| Crystal | Symmetry | Method | Result |
|---|---|---|---|
| Cu<sub>2</sub>NiSnSe<sub>4</sub> (copper nickel tin selenide) | P1, no. 1 | r²SCAN | density-of-states mass of conduction electrons 6.5 m₀; N<sub>c</sub> at 300 K 4.2e+20 cm^-3; CB1–CB2 separation within the CBM spin channel 0.01 eV; valence-band hole effective mass 1.5 m₀; m*<sub>DOS</sub>,h 2.5 m₀; valence band effective density of states N<sub>v</sub> at 300 K 9.6e+19 cm^-3 |
| Ba2TiO4 | I4/mmm | r²SCAN | density-of-states mass of conduction electrons 2.0 m₀; N<sub>c</sub> at 300 K 7.3e+19 cm^-3; energy difference between the first and second conduction bands 0.83 eV; valence-band hole effective mass 1.5 m₀; m*<sub>DOS</sub>,h 3.7 m₀; valence band effective density of states N<sub>v</sub> at 300 K 1.8e+20 cm^-3 |